a learned potential, harmonic, on a structure that the potential relaxed and DFT didn't predicts that titanium diantimonide (TiSb2) (I4/mcm, no. 140) has a MLIP ratio of the top to the bottom of the first phonon gap (1 if gapless) of 1.04, a zero-point vibrational energy (ZPVE) from a machine-learning interatomic potential of 29.6 meV/atom and a vibrational entropy at 298 K by a learned potential of 104.1 J/(mol K).

PET-MAD, harmonic, on a structure that the potential relaxed and DFT didn't gives ScSnSbS5 (P2_1/m, no. 11) a MLIP ratio of the top to the bottom of the first phonon gap (1 if gapless) of 1, a zero-point vibrational energy (ZPVE) from a machine-learning interatomic potential of 35.6 meV/atom and a vibrational entropy at 298 K by a learned potential of 250.4 J/(mol K).

a learned potential, harmonic, on a structure that the potential relaxed and DFT didn't predicts that Ba3Al2TiB2O10F2 (Amm2, no. 38) has a MLIP ratio of the top to the bottom of the first phonon gap (1 if gapless) of 1.07, a zero-point vibrational energy (ZPVE) from a machine-learning interatomic potential of 79.4 meV/atom and a vibrational entropy at 298 K by a learned potential of 388 J/(mol K).

PET-MAD, harmonic, on a structure that the potential relaxed and DFT didn't predicts that LaScHfO5 (Pnma) has a MLIP ratio of the top to the bottom of the first phonon gap (1 if gapless) of 1, a zero-point vibrational energy (ZPVE) from a machine-learning interatomic potential of 61.4 meV/atom and a vibrational entropy at 298 K by a learned potential of 167.2 J/(mol K).

PET-MAD, harmonic, on a structure that the potential relaxed and DFT didn't predicts that GaNbO2 (P-6m2) has a MLIP ratio of the top to the bottom of the first phonon gap (1 if gapless) of 1.14, a zero-point vibrational energy (ZPVE) from a machine-learning interatomic potential of 62.6 meV/atom and a vibrational entropy at 298 K by a learned potential of 84.4 J/(mol K).

PET-MAD, harmonic, on a structure that the potential relaxed and DFT didn't gives Pt2ScInTe5 (C2/m, no. 12) a MLIP ratio of the top to the bottom of the first phonon gap (1 if gapless) of 1.04, a zero-point vibrational energy (ZPVE) from a machine-learning interatomic potential of 21.0 meV/atom and a vibrational entropy at 298 K by a learned potential of 388.8 J/(mol K).

a learned potential, harmonic, on a structure that the potential relaxed and DFT didn't gives Zr3SiO8 (I-42m) a MLIP ratio of the top to the bottom of the first phonon gap (1 if gapless) of 1.03, a zero-point vibrational energy (ZPVE) from a machine-learning interatomic potential of 80.7 meV/atom and a vibrational entropy at 298 K by a learned potential of 184 J/(mol K).

PET-MAD, harmonic, on a structure that the potential relaxed and DFT didn't gives Sc4Mg3Ag3 (P4mm, no. 99) a MLIP ratio of the top to the bottom of the first phonon gap (1 if gapless) of 1, a zero-point vibrational energy (ZPVE) from a machine-learning interatomic potential of 27.7 meV/atom and a vibrational entropy at 298 K by a learned potential of 372 J/(mol K).

PET-MAD, harmonic, on a structure that the potential relaxed and DFT didn't gives Ge3SiTe5 (P-3, no. 147) a MLIP ratio of the top to the bottom of the first phonon gap (1 if gapless) of 1.06, a zero-point vibrational energy (ZPVE) from a machine-learning interatomic potential of 23.8 meV/atom and a vibrational entropy at 298 K by a learned potential of 382.5 J/(mol K).

a learned potential, harmonic, on a structure that the potential relaxed and DFT didn't predicts that Zr5Si3B (P63/mcm) has a MLIP ratio of the top to the bottom of the first phonon gap (1 if gapless) of 1.04, a zero-point vibrational energy (ZPVE) from a machine-learning interatomic potential of 45.9 meV/atom and a vibrational entropy at 298 K by a learned potential of 225.9 J/(mol K).

PET-OMat, harmonic, on a structure that the potential relaxed and DFT didn't predicts that Ca2Gd2O5 (C2/m, no. 12) has a MLIP ratio of the top to the bottom of the first phonon gap (1 if gapless) of 1, a zero-point vibrational energy (ZPVE) from a machine-learning interatomic potential of 50.2 meV/atom and a vibrational entropy at 298 K by a learned potential of 214.2 J/(mol K).

a learned potential, harmonic, on a structure that the potential relaxed and DFT didn't gives Zr3NbNi2N (Fd-3m, no. 227) (element: Nb) a MLIP ratio of the top to the bottom of the first phonon gap (1 if gapless) of 1.7, a zero-point vibrational energy (ZPVE) from a machine-learning interatomic potential of 40.8 meV/atom, a vibrational entropy at 298 K by a learned potential of 199.5 J/(mol K), a MLIP-predicted mean niobium phonon frequency of 168 1/cm and a single-axis rms vibrational amplitude of niobium at 298 K with a machine learning interatomic potential of 0.071 Å.

PET-MAD, harmonic, on a structure that the potential relaxed and DFT didn't gives CoWBO6 (C2, no. 5) a MLIP ratio of the top to the bottom of the first phonon gap (1 if gapless) of 1.01, a zero-point vibrational energy (ZPVE) from a machine-learning interatomic potential of 90.3 meV/atom and a vibrational entropy at 298 K by a learned potential of 134.1 J/(mol K).

PET-MAD, harmonic, on a structure that the potential relaxed and DFT didn't gives Ba3Y2P4 (P21/m) a MLIP ratio of the top to the bottom of the first phonon gap (1 if gapless) of 1.07, a zero-point vibrational energy (ZPVE) from a machine-learning interatomic potential of 27.9 meV/atom and a vibrational entropy at 298 K by a learned potential of 335.7 J/(mol K).

PET-OMat, harmonic, on a structure that the potential relaxed and DFT didn't predicts that NdNi2SbO6 (Pnma, no. 62) has a MLIP ratio of the top to the bottom of the first phonon gap (1 if gapless) of 1.01, a zero-point vibrational energy (ZPVE) from a machine-learning interatomic potential of 62.5 meV/atom and a vibrational entropy at 298 K by a learned potential of 197 J/(mol K).

PET-OMat, harmonic, on a structure that the potential relaxed and DFT didn't predicts that Y3ScSi3 (Pmc2_1, no. 26) has a MLIP ratio of the top to the bottom of the first phonon gap (1 if gapless) of 1.05, a zero-point vibrational energy (ZPVE) from a machine-learning interatomic potential of 34.5 meV/atom and a vibrational entropy at 298 K by a learned potential of 215.6 J/(mol K).